Simulation summary

crystal; symmetry; functional; result
Lu₂NiO₅; C2/m; r²SCAN+U; unit cell volume (32 atoms) 376.3 Å³
RbGaPaBr₆; P3̄1c; r²SCAN+rVV10; "unit cell volume 702.0 Å³; number of formula units Z 2; volume per atom 39.00 Å³"
Pd; Fm-3m; DFT (LDA); "unit cell volume 56.62 Å³; number of atoms in the cell 4"
Rb2LiLuCl6; Fm-3m; DFT-PBE; "unit cell volume 1120 Å³; number of atoms in the cell 40"
Li₆ZnCl₈; Fm3̄m; DFT (LDA); unit cell volume (Z = 4) 980.9 Å³
Hf₅Nb₄C₆; C2/m; DFT (r2SCAN); "unit cell volume 416.1 Å³; number of atoms in the cell 30"
Ni5AuIn2; I4/mmm; DFT-PBEsol; "unit cell volume 214.2 Å³; number of atoms in the cell 16"
SnSi₇C₈; Pm; DFT-PBE; unit cell volume (16 atoms) 178.6 Å³
Pb₄SSeTe₂; P3m1; DFT-PBEsol; "unit cell volume 300.0 Å³; number of formula units Z 1"
CaSnS₃; R3̄; r²SCAN+rVV10; unit cell volume (hexagonal axes, Z = 6) 711.6 Å³
Ba₃CaO₄; Pm3̄m; DFT (r2SCAN); "unit cell volume 158.1 Å³; number of formula units Z 1"
A15 Mo₃Os; Pm3̄n; optB86b-vdW; unit cell volume (Z = 2) 122.8 Å³